r2SCANh predicts that FeHgMg14Si8O32 (#2) has a calculated E_gap of 2.55 eV. r2SCAN predicts that Ta5B2As (#140) has a calculated E_gap of 0.00 eV. HSE06 predicts that RbCsAt2O6 (#6) has a calculated E_gap of 2.80 eV. HSE06 predicts that In2Po5 (C2/m) has a calculated E_gap of 0.73 eV. r2SCAN predicts that In3Rh4Ca (#123) has a calculated E_gap of 0.00 eV. r2SCAN gives NbSb3O8 (#7) a calculated E_gap of 2.46 eV. HSE06 predicts that perovskite ZrCaS3 (#62) has a calculated E_gap of 2.02 eV. DD-PBE0 predicts that Zn3CdS2Se2 (#38) (on the lattice of MgZn3S2Se2) has a calculated E_gap of 2.42 eV. GW (G0W0@r2SCAN) gives In2CdSe4 (#121) a calculated E_gap of 1.93 eV. In the lab, In2CdSe4 (phase not stated) shows a band gap of 1.55 eV (298 K). r2SCAN gives CrRh5 (P4/mmm) (+2.4% uniaxial strain along [100]) a calculated E_gap of 0.00 eV. HSE06 predicts that MnCaSb3 (#57) has a calculated E_gap of 0.00 eV. PBEsol+DMFT predicts that FeCaSrBeO6 (#216) has a calculated E_gap of 0.00 eV.